DFT (r2SCAN) run on Ni2PdSe4 (Fd-3m) finished: cell volume V = 1047 Å³, number of formula units Z = 8, volume per atom = 18.69 Å³
DFT (r2SCAN) run on LaPdP (P6_3/mmc) finished: cell volume V = 126.7 Å³, number of atoms in the cell = 6
PET-OMat-S (machine-learned potential) run on HfNbGe2Si2 (C2) finished: cell volume V (12 atoms) = 195.6 Å³, volume per atom = 16.30 Å³
DFT (PBEsol) run on SrTaO3 (P4/mbm) finished: cell volume V (Z = 2) = 129.6 Å³, volume per atom = 12.96 Å³
DFT (r2SCAN) run on La2SbN (P4/nmm) finished: cell volume V = 217.6 Å³, number of atoms in the cell = 8, volume per atom = 27.20 Å³
DFT (r2SCAN) run on Ca3Y5Cu2Zn2 (P4/mmm) finished: cell volume V (12 atoms) = 328.8 Å³
DFT (PBE) run on CeSn3 (Pm-3m) finished: cell volume V = 105.4 Å³, number of formula units Z = 1
PBEsol+SOC run on α-titanium finished: cell volume V = 33.37 Å³, number of atoms in the cell = 2
r2SCAN+rVV10 run on Li3LaBi2 (P-3m1) finished: cell volume V (6 atoms) = 145.4 Å³
r2SCAN+rVV10 run on BiAl(BO3)2 (C2) finished: cell volume V = 244.4 Å³, number of formula units Z = 2, volume per atom = 12.22 Å³
DFT (r2SCAN) run on BaRuP (P4/nmm) finished: cell volume V = 164.7 Å³, number of formula units Z = 2
PET-MAD-S 1.6 (machine-learned potential) run on Mg2ScAl3O8 (R-3m) finished: cell volume V (hexagonal axes, Z = 3) = 421.8 Å³